{"compound": "W9Si34", "space_group": "C2/m, no. 12", "system": "non-spin-polarized", "method": "DFT-r2SCAN", "calculated energy gap [eV]": 0.0}